Simulation summary

With PBE, we obtain for LiNbO3-type zinc metastannate (R3c) a cell volume (hexagonal axes) of 352.0 Å³ and a number of atoms in the cell of 30.

With optB88-vdW, we obtain for PdSe₆Br₂ (P1̄) a unit cell volume of 242.9 Å³ and a number of formula units Z of 1.

With PBEsol, we obtain for half-Heusler MgPtSb (F-43m) a unit cell volume (Z = 4) of 247.1 Å³ and a volume per atom of 20.59 Å³.

Calculations on C₄H₈N₂O₂Te (P1̄) with r2SCAN+D3(BJ) yield a volume of the unit cell of 345.1 Å³ and a number of atoms in the cell of 34.